DFT results

CdCuMgSe4Zn in I-4 / DFT (LDA) (remark: doubtful: it includes the strain energy of another functional's geometry) / formation energy referenced to the I-42m phases of MgCuZn2Se4 and MgCuCd2Se4: -1.078 meV atom⁻¹